Calculated properties

Within DFT (PBEsol), Cu2GaBSe3S (Pm) is found to have a cell volume (Z = 2) of 292.4 Å³.